Calculated properties

tetragonal Cu₂ZnCl₄ (space group I-42m, No. 121); r2SCAN meta-GGA; cell volume 302.9 Å³; number of formula units Z 2; volume per atom 21.64 Å³
trigonal Hg₂SeTe (space group P3m1, No. 156); PET-MAD-S 1.6 (machine-learned potential); volume of the conventional unit cell 130.8 Å³; number of formula units Z 1
bcc Tl; r2SCAN meta-GGA; unit-cell volume (2 atoms) 60.18 Å³
skutterudite LaOs₄P₁₂; PET-MAD-S 1.6 (machine-learned potential); cell volume V 533.5 Å³; number of formula units Z 2; volume per atom 15.69 Å³
tetragonal Ba₃In₂O₅I₂ (space group I4/mmm, No. 139); r2SCAN+rVV10; volume of the conventional unit cell (Z = 2) 519.8 Å³
rhombohedral Ba₂MgCu₂ (space group R-3m, No. 166); r2SCAN+rVV10; volume of the unit cell (hexagonal axes) 502.6 Å³; number of formula units Z 3
tetragonal RbInClBr (space group P4mm, No. 99); MACE-MPA-0 (machine-learned potential); unit cell volume (Z = 1) 131.8 Å³
tetragonal AgAuSb (space group P4/nmm, No. 129); optB88-vdW; cell volume V (6 atoms) 131.2 Å³
tetragonal Sr₂TiRuO₆ (space group P4/mmm, No. 123); DFT (PBE); unit-cell volume (Z = 1) 122.3 Å³
monoclinic CsMgPS₄ (space group P2₁/m, No. 11); r2SCAN+rVV10; cell volume V (14 atoms) 350.4 Å³
orthorhombic Hf₂GeO₆ (space group Pbcn, No. 60); r2SCAN meta-GGA; unit cell volume (36 atoms) 395.6 Å³
orthorhombic SrV₃O₆ (space group Immm, No. 71); r2SCAN meta-GGA; unit cell volume 449.2 Å³; number of formula units Z 4
orthorhombic NdCr₂Fe₁₀ (space group Immm, No. 71); DFT (PBE); volume of the unit cell (26 atoms) 335.4 Å³
rhombohedral UCm₂O₅ (space group R-3m, No. 166); r2SCAN meta-GGA; volume of the conventional unit cell (hexagonal axes, 24 atoms) 347.3 Å³
rhombohedral Zr₃SnSe₈ (space group R-3m, No. 166); rVV10; conventional cell volume (hexagonal axes, Z = 3) 972.4 Å³
trigonal TiTa₂CN₂ (space group P3m1, No. 156); PET-OMat-S (machine-learned potential); volume of the conventional unit cell (6 atoms) 65.03 Å³